First-principles data

C<sub>17</sub>H<sub>17</sub>BrO<sub>4</sub> in P-1, triclinic; r2SCAN+rVV10 shifted to the HSE06 gap; n (λ = 589 nm, E at 47° to a): 1.59; index of refraction at 589 nm for light polarized 42° from the c-axis: 1.73; refractive index at 589 nm in a direction 34° from the b axis: 1.86